Computed values

At the DD-r²SCANH with spin-orbit coupling level, scheelite-type VYO4 in I4_1/a, #88 shows a theoretical energy band gap of 5.2 eV. In experiments on VYO4 (I41/amd), the band gap is 3.5 eV (host of activated phosphor).
At the r2SCAN meta-GGA level, Nb4WCr3N4 in Amm2 (+1% uniaxial strain along [100]) shows a unit-cell edge length a of 3.065 Å, a length of lattice vector b of 6.038 Å, a c-axis length of 14.92 Å, a crystallographic density Dx of 9.230 g/cm³, an average nearest-neighbor distance of 2.094 Å and a minimum first-shell distance around N of 2.025 Å.
At the r2SCAN meta-GGA level, Th2Ni3 in Cmcm shows a formation enthalpy of -0.4 eV/atom.
According to r2SCAN meta-GGA, YMg2Zn9 in R-3m has an Y-4d N(EF) per eV per Y atom of 1.04 and a Zn-3d N(EF) per eV per Zn atom of 0.009.
At the r2SCAN meta-GGA level, GaInZnSe2S2 in C2, #5 (calculated at 600 K) shows a median phonon mean free path for heat conduction of 56 nm, a median group speed of heat-conducting phonon modes of 2.2 km/s and a thermal-conductivity-weighted median phonon lifetime of 21 ps.
At the r²SCAN+rVV10 level, C12H14N2O5 in P-1 shows a m*h,b of 8.8 m₀ and a hole effective mass at 9° from the a* axis of 20 m₀.
At the r2SCAN meta-GGA level, BiSc6As3P2 in C2/m, #12 shows a R at λ = 450 nm of 42 %, a R at λ = 550 nm of 42 %, a R at λ = 633 nm of 42 % and a R at λ = 650 nm of 42 %.
At the r2SCAN meta-GGA level, Ag3PS4 in Pmn2_1, #31 (-2.4% strain applied along the [010] axis) shows a mh* (harmonic average over directions) of 0.845 m₀, a strain energy of 0.803 meV atom⁻¹ and a tension-positive uniaxial stress of -0.504 GPa.